First-principles data

At the r2SCAN meta-GGA level, Si on C's site next to a vacancy of C in C [Fd-3m] shows an E_bind (Si(C)^{×} + Vac(C)^{•} ⇌ (Si(C)–Vac(C))^{•}, positive means attraction) of 4.49 eV, an E_bind (Si(C)^{×} + Vac(C)^{×} ⇌ (Si(C)–Vac(C))^{×}, positive means attraction) of 4.91 eV, an E_bind (Si(C)^{×} + Vac(C)′ ⇌ (Si(C)–Vac(C))′, positive means attraction) of 5.64 eV and an E_bind (Si(C)^{×} + Vac(C)′′ ⇌ (Si(C)–Vac(C))′′, positive means attraction) of 7.95 eV.
At the HSE06 hybrid DFT level, the yttrium-phosphorus pair (Y(Hf)–P(Si)) in hafnon (hafnium silicate) (remark: some electrons of P_Si–Y_Hf(-4) may be the host's own; P_Si–Y_Hf(-4) may not be converged; some electrons of P_Si(-3) may be the host's own) shows an E_bind (P(Si)′′′ + Y(Hf)′ ⇌ (P(Si)–Y(Hf))′′′′, positive means attraction) of -0.63 eV.
At the HSE06 hybrid DFT level, a vacancy of O next to interstitial H in InGaZnO4 [P2/m] (an ordered alloy) (remark: v_O–H_i(+3) may not be converged) shows an E_bind (Vac(O)^{••} + H(i)^{•} ⇌ (Vac(O)–H(i))^{•••}, positive means attraction) of -0.32 eV.
At the HSE06 hybrid DFT level, the nitrogen-arsenic pair (N(O)–As(Ge)) in rutile germanium dioxide (remark: As_Ge–N_O(+6) may not be converged; the host may rearrange around As_Ge–N_O(+6); N_O(+5) can rearrange into a lower defect; N_O(+5) may not be converged; the host may rearrange around N_O(+5)) shows an E_bind (EF at the VBM, positive means attraction) of -0.76 eV.
According to r2SCAN meta-GGA, the zinc-carbon pair (Zn(Ga)–C(O)) in β-gallium oxide has an E_bind (C(O)^{••••} + Zn(Ga)′ ⇌ (C(O)–Zn(Ga))^{•••}, positive means attraction) of 2.35 eV, an E_bind (C(O)^{•} + Zn(Ga)′ ⇌ (C(O)–Zn(Ga))^{×}, positive means attraction) of 0.80 eV, an E_bind (C(O)^{×} + Zn(Ga)′ ⇌ (C(O)–Zn(Ga))′, positive means attraction) of -0.32 eV and an E_bind (C(O)′ + Zn(Ga)′ ⇌ (C(O)–Zn(Ga))′′, positive means attraction) of -0.76 eV.
At the r2SCAN meta-GGA level, Fe on Ga's site next to interstitial Ga in wurtzite GaN [P63mc] (remark: Fe_Ga–Ga_i(+1) has rearranged away from the named sites) shows an E_bind (Fe(Ga)^{×} + Ga(i)^{•} ⇌ (Fe(Ga)–Ga(i))^{•}, positive means attraction) of 3.34 eV.
At the HSE06 hybrid DFT level, the yttrium-titanium pair (Y(Hf)–Ti(Hf)) in o-hafnium oxide [No. 29] shows an E_bind (EF at midgap, positive means attraction) of 0.15 eV, an E_bind (EF at the CBM, positive means attraction) of -0.31 eV and an E_bind (neutral defects, positive means attraction) of 0.29 eV.
At the HSE06 hybrid DFT level, Si on Ge's site next to interstitial O in diamond-cubic Ge [Fd-3m] shows an E_bind (Si(Ge)^{×} + O(i)^{×} ⇌ (Si(Ge)–O(i))^{×}, positive means attraction) of 0.94 eV.
According to HSE06 hybrid DFT, the hydrogen-copper pair (H(i)–Cu(Zn)) in wurtzite zinc oxide [No. 186] has an E_bind (Cu(Zn)^{×} + H(i)^{•} ⇌ (Cu(Zn)–H(i))^{•}, positive means attraction) of 0.46 eV and an E_bind (Cu(Zn)^{×} + H(i)^{•} + e⁻ ⇌ (Cu(Zn)–H(i))^{×}, positive means attraction) of 1.29 eV.
According to HSE06 hybrid DFT, W on Mo's site next to a vacancy of Mo in 2H-MoS2 [P63/mmc] (remark: W_Mo–v_Mo(-3) may not be converged; v_Mo(-3) may not be converged) has an E_bind (EF at the CBM, positive means attraction) of 0.09 eV.
At the r2SCAN meta-GGA level, C on O's site next to Mg on Si's site in alpha-quartz SiO2 [P3221] (remark: C_O–Mg_Si(-3) may not be converged) shows an E_bind (C(O)′ + Mg(Si)′′ ⇌ (C(O)–Mg(Si))′′′, positive means attraction) of -1.91 eV.
According to PBE0, the strontium-lanthanum pair (Sr(Hf)–La(Zr)) in HZO [No. 7] (an ordered alloy) has an E_bind (La(Zr)^{×} + Sr(Hf)^{×} ⇌ (La(Zr)–Sr(Hf))^{×}, positive means attraction) of 0.38 eV, an E_bind (La(Zr)′ + Sr(Hf)^{×} ⇌ (La(Zr)–Sr(Hf))′, positive means attraction) of 0.34 eV and an E_bind (La(Zr)′ + Sr(Hf)′′ ⇌ (La(Zr)–Sr(Hf))′′′, positive means attraction) of -0.17 eV.
According to r2SCAN meta-GGA, F on C's site next to Mg on Si's site in 4H-SiC [P63mc] has an E_bind (F(C)^{•••} + Mg(Si)′′ ⇌ (F(C)–Mg(Si))^{•}, positive means attraction) of 4.25 eV and an E_bind (F(C)^{•} + Mg(Si)′′ ⇌ (F(C)–Mg(Si))′, positive means attraction) of 2.68 eV.
At the HSE06 hybrid DFT level, the tellurium-silicon pair (Te(As)–Si(Al)) in zincblende aluminum arsenide shows an E_bind (EF at the VBM, positive means attraction) of -0.57 eV, an E_bind (EF at midgap, positive means attraction) of -0.57 eV, an E_bind (EF at the CBM, positive means attraction) of 1.02 eV and an E_bind (neutral defects, positive means attraction) of 1.02 eV.
At the HSE06 hybrid DFT level, the nitrogen-chlorine pair (N(O)–Cl(O)) in cuprite (cuprous oxide) (remark: Cl_O–N_O(-1) has rearranged away from the named sites; Cl_O–N_O can rearrange into a lower defect) shows an E_bind (Cl(O)^{×} + N(O)′ ⇌ (Cl(O)–N(O))′, positive means attraction) of 0.69 eV.
According to HSE06 hybrid DFT, the vacancy-zinc pair (Vac(Ga)–Zn(Ga)) in zincblende gallium phosphide [No. 216] (remark: Zn_Ga–v_Ga can rearrange into a lower defect; v_Ga can rearrange into a lower defect) has an E_bind (EF at the CBM, positive means attraction) of -1.01 eV.